{"formula": "PtBe16Sn8Ge7As32", "sg": "P2", "xc": "DFT (r2SCAN)", "magnetic moment [μB/formula unit]": 0.00}
{"formula": "LaIrSi", "sg": "I41md", "xc": "DFT (r2SCAN)", "total moment μ_tot [μB per formula unit]": 0.00}
{"formula": "CrPd2Zn6", "sg": "C2/m", "xc": "vdW-DF-C09", "remark": "another spin order may be lower", "total spin moment [μB per formula unit]": 3.77}
{"formula": "KAlC₂N₄", "sg": "#140", "xc": "DFT (r2SCAN)", "net magnetic moment [μB per formula unit]": 0.00}
{"formula": "Pt₂Gd₃Si₄", "sg": "#12", "xc": "DFT (r2SCAN)", "magnetic moment [μB per formula unit]": 0.00}
{"formula": "EuCuSF", "sg": "P4/nmm", "xc": "hybrid DFT (HSE06)", "net moment [μB/formula unit]": 7.0}
{"formula": "SrTa4Ru5", "sg": "P4/mmm", "xc": "DFT (r2SCAN)", "remark": "the magnetic order is undecided", "net moment [μB/formula unit]": 1.59}
{"formula": "CaLaCo4Si2", "sg": "P-6m2", "xc": "DFT (r2SCAN)", "magnetic moment [μB/formula unit]": 0.00}
{"formula": "FeMnCr₂", "sg": "#47", "xc": "DFT (r2SCAN)", "total spin moment [μB per formula unit]": 2.99}
{"formula": "O1-CoO₂", "xc": "r2SCAN+U+rVV10", "net magnetic moment [μB per formula unit]": 0.00}
{"formula": "NpPdHg₂O₆", "sg": "#12", "xc": "r2SCAN+U", "magnetic moment [μB per formula unit]": 0.00}
{"formula": "V16AlSi14As17", "sg": "Cmm2", "xc": "DFT (r2SCAN)", "total moment μ_tot [μB per formula unit]": 0.00}
{"formula": "Co2Mn3Cr(PO4)6", "sg": "P1", "xc": "r2SCAN+U", "total spin moment per formula unit [μB]": 7.00}
{"formula": "L21 InAu₂Sc", "xc": "DFT-PBEsol", "total spin moment [μB per formula unit]": 0.00}
{"formula": "Ga₃AuTi₁₂", "sg": "#47", "xc": "DFT (r2SCAN)", "total spin moment per formula unit [μB]": 0.00}
{"formula": "TiTlF₅", "sg": "#24", "xc": "r2SCAN+U", "magnetic moment [μB/formula unit]": 0.00}
{"formula": "TiLaBaS₄", "sg": "#129", "xc": "hybrid DFT (HSE06)", "net magnetic moment [μB/formula unit]": 0.00}
{"formula": "PtCoFe", "sg": "#62", "xc": "vdW-DF-cx", "remark": "another spin order may be lower", "total magnetic moment per formula unit [μ_B]": 4.67}
{"formula": "CuYGeH", "sg": "#164", "xc": "DFT (r2SCAN)", "net moment [μB/formula unit]": 0.00}
{"formula": "Ba₂TlLiTe₃", "sg": "#64", "xc": "r2SCAN+rVV10", "total magnetic moment [μB per formula unit]": 0.00}
{"formula": "Ru₃Ti₄", "sg": "#148", "xc": "DFT (r2SCAN)", "net moment per formula unit [μB]": 0.00}
{"formula": "VErGe", "sg": "#129", "xc": "DFT (r2SCAN)", "remark": "4f moments left out", "total moment μ_tot [μB per formula unit]": 0.6}
{"formula": "Sc₃Te₂Se", "sg": "#12", "xc": "DFT (r2SCAN)", "total magnetic moment [μB per formula unit]": 0.00}
{"formula": "BiKTe₂", "sg": "#166", "xc": "DFT (r2SCAN)", "magnetic moment per formula unit [μB]": 0.00}
{"formula": "MgAuF5", "sg": "P-1", "xc": "DFT (r2SCAN)", "total magnetic moment [μB per formula unit]": 0.00}
{"formula": "MgCu₂K₃F₉", "sg": "#125", "xc": "DFT (r2SCAN)", "magnetic moment [μB/formula unit]": 0.00}
{"formula": "Al8Se", "sg": "I4/mmm", "xc": "DFT (r2SCAN)", "net moment [μB/formula unit]": 0.00}
{"formula": "GaMg", "sg": "#123", "xc": "DFT-PBE", "net moment [μB/formula unit]": 0.00}
{"formula": "InBaLi₂", "sg": "#59", "xc": "DFT (r2SCAN)", "remark": "the magnetic order is undecided", "total spin moment per formula unit [μB]": 0.55}
{"formula": "AuCo₄Ta", "sg": "#216", "xc": "DFT (LDA)", "remark": "doubtful", "net magnetic moment [μB/formula unit]": 2.36}
{"formula": "CaAuSCl", "sg": "Cmme", "xc": "r2SCAN+rVV10", "total spin moment [μB per formula unit]": 0.00}
{"formula": "Fe₄SrNaAs₄", "sg": "#65", "xc": "DFT (r2SCAN)", "magnetic moment [μB per formula unit]": 0.00}